Computed values

Crystal & Space group & Functional & Result \\
\hline
Mg$_{8}$Ni$_{5}$PdCu$_{2}$ & P2/m, no. 10 & MACE-MPA-0 (machine-learned potential) & cell volume V (16 atoms) 237.2 Å³ \\
ordered Mg$_{0.75}$Zn$_{0.25}$Ge$_{0.5}$Si$_{0.5}$N$_{2}$ & P1, no. 1 & PET-OMat-S (machine-learned potential) & cell volume V (16 atoms) 181.8 Å³; volume per atom 11.36 Å³ \\
ZrNbW$_{2}$Ge$_{2}$ & P4mm, no. 99 & HSE06 & cell volume V (6 atoms) 101.5 Å³ \\
Sn2Cd2S3Se & Pmm2 & HSE06 & cell volume V 244.3 Å³; number of formula units Z 1 \\
α-pentatantalum trisilicide & I4/mcm, no. 140 & r²SCAN & cell volume V 504.6 Å³; number of atoms in the cell 32 \\
WFe$_{2}$Pt$_{3}$ & P4/mmm, no. 123 & EAM (force field) & cell volume V (Z = 1) 84.25 Å³ \\
Zn$_{3}$Ga$_{5}$ & R$\bar{3}$m, no. 166 & r²SCAN & cell volume V (hexagonal axes, 24 atoms) 401.3 Å³ \\
silver metaborate & C2/m, no. 12 & HSE06 & cell volume V (16 atoms) 203.5 Å³ \\
potassium germanium bromide & Pna2$_{1}$, no. 33 & r2SCAN+rVV10 & cell volume V 642.8 Å³; number of atoms in the cell 20; volume per atom 32.14 Å³ \\
In2AlNP2 & P3m1 & GGA-PBEsol & cell volume V 121.4 Å³; number of formula units Z 1 \\
magnesium titanate & P4mm, no. 99 & LDA & cell volume V 58.43 Å³; number of atoms in the cell 5 \\
Ba2SeTe & R3m & HSE06 & cell volume V (hexagonal axes, 12 atoms) 478.0 Å³ \\
Au$_{5}$Cu & Cmmm, no. 65 & GGA-PBEsol & cell volume V (12 atoms) 193.9 Å³ \\
lead polonide & F$\bar{4}$3m, no. 216 & LDA & cell volume V (Z = 4) 386.5 Å³ \\
pyrite-type magnesium peroxide & - & SevenNet-0 (machine-learned potential) & cell volume V (Z = 4) 117.7 Å³; volume per atom 9.812 Å³ \\
Sn$_{4}$Te$_{5}$ & I4/m, no. 87 & r²SCAN & cell volume V (18 atoms) 594.1 Å³ \\